Calculated properties

Formula, Space group, System, Theory, Remark, Result
trigonal LiGaThCl6, No. 163, -, r2SCAN+rVV10, -, lithium electric field gradient (V_zz) -0.016 ×10²¹ V/m²; EFG asymmetry (Li) 0.00; Li quadrupolar coupling magnitude 0.016 MHz; highest Li NQR frequency 0.008 MHz; gallium electric field gradient (V_zz) -0.022 ×10²¹ V/m²; EFG asymmetry (Ga) 0.00
tetragonal Sr5Co2N4, No. 130, at 300 K, r²SCAN, -, a-axis phonon thermal conductivity κ_ph 2.1 W m-1 K-1; LTC along the b-axis 2.1 W m-1 K-1; κ_L along c 2.6 W m-1 K-1
NaFeAlH6, F-43m, -, r²SCAN, -, atomic volume 6.8 Å^3/atom
tetragonal Zn3P2S8, No. 118, H in an interstitial position (H_i), r2SCAN with HSE06 band edges, -, no-phonon line energy for hole trapping by the defect in charge state -1 1.76 eV; Franck–Condon shift for hole capture at charge -1 0.62 eV; photoluminescence peak energy for radiative recombination of a valence-band hole with the defect in charge state -1 1.14 eV; emission FWHM at 300 K for hole capture in charge state -1 0.46 eV
crystalline NiRh/amorphous Al2O3 gate stack, -, -, r2SCAN with HSE06 band edges, a learned potential made the glass; doubtful, hole barrier height 3.177 eV
tetragonal MoB, No. 141, +1.6% biaxial strain in the (100) plane, r²SCAN, without LO-TO splitting, highest phonon wavenumber at q = 0 (without LO–TO splitting) 680 cm-1
orthorhombic Cu5As, No. 65, -, HSE, -, formation enthalpy -0.02 eV per atom
tetragonal Cs5CuO2Te, No. 123, -, SevenNet-0 (machine-learned potential), -, elastic constant C44 5.87 GPa; Poisson's ratio (Voigt–Reuss–Hill average) 0.315; polycrystalline P-wave velocity 2.485 km s⁻¹; v_t (polycrystal) 1.292 km s⁻¹; θ_D from the mean sound velocity 127.7 K
orthorhombic V6Si5, No. 72, -, r2SCAN + SOC, -, net spin magnetization 0.11 T
UNi4In, F-43m, +1% uniaxial strain along [110], GGA-PBEsol, -, atomic volume 13.9 Å^3/atom
Y4Mg3Ag10, Cmce, -, r²SCAN, -, average Bader volume per Y atom 16.3 Å³; average Bader volume per Mg atom 7.1 Å³; average Bader volume per Ag atom 26.4 Å³
RbCaAs, P4/nmm, -, HSE, -, ε_inf 5.17; RI 2.27; birefringence 0.122; sub-bandgap reflectance 0.151; electronic polarizability α_e 14.3 Å³ per formula unit
MgAg2Ga3, Cmmm, -, r²SCAN, -, formation enthalpy 0.02 eV per atom
monoclinic Sr2PrSbO6, No. 14, at 600 K, r²SCAN, -, median mean free path of heat-carrying phonons 9.3 nm; median group velocity v_g of the heat carriers 2.8 km s⁻¹; median τ of heat-carrying phonons 2.7 ps
tetragonal Hf2Ge, No. 140, +4.5% shear strain between [001] and [110], HSE, -, lowest q = 0 optical phonon frequency ν_opt (minus sign if imaginary) 78.49 cm-1
triclinic Rb3InP2, No. 2, -, r2SCAN+rVV10, -, pressure derivative of the band gap 57.5 meV/GPa; theoretical derivative of the band gap with respect to ln V -1.04 eV; theoretical derivative of the smallest direct gap with respect to ln V -1.05 eV; bulk modulus −V(∂P/∂V) 18.0 GPa
monoclinic BaPt4Pd8, No. 12, "neutral interstitial Pt (Pt_i), 26-atom cell", r²SCAN, -, density of electronic states g(E) within roughly 0.4 eV on either side of the Fermi level 1.064 states/eV per atom
Cs3HBr2, P-3m1, -, r2SCAN+rVV10 shifted to the HSE06 gap, -, real part of the refractive index at 589 nm with the electric field perpendicular to c 1.67; c-axis refractive index at 589 nm 1.68
hexagonal LaCuGe, No. 187, -, r²SCAN, -, spectral reflectance R(λ) at 450 nm 42 %; spectral reflectance R(λ) at 550 nm 43 %; spectral reflectance R(λ) at 633 nm 43 %; spectral reflectance R(λ) at 650 nm 43 %
amorphous HfAl2O5, -, interstitial Al, HSE, this method missed its lab check; a learned potential made the glass, spread (1σ) across sites of the vertical defect level above E_v for charge +2 to +3 0.31 eV; spread (1σ) across sites of the vertical defect level above E_v for charge +1 to +2 0.69 eV
crystalline Zr3MoN4/amorphous Al2O3 gate stack, -, -, r2SCAN with HSE06 band edges, a learned potential made the glass; doubtful, hole barrier height 5.21 eV
monoclinic Ba2RhOF6, No. 9, -, r²SCAN, -, "hole effective mass along the c axis 0.35 mₑ; m*_h,b 39 mₑ; hole effective mass perpendicular to the bc plane 40 mₑ"
tetragonal RbCeTe4, No. 125, -, r2SCAN+rVV10, -, normalized first moment of the occupied Te 5s projected density of states about the VBM -11.06 eV; occupation n_5p per Te atom 4.4; normalized first moment of the occupied Te 5p projected density of states about the VBM -2.59 eV
rhombohedral Rb4La3NpSe8, No. 166, -, r2SCAN+rVV10, -, VB effective density of states at 300 K 1.4e+20 cm⁻³; energy separation to the next valence band of the same spin 0.00 eV; absolute VBM↑–VBM↓ separation 1.26 eV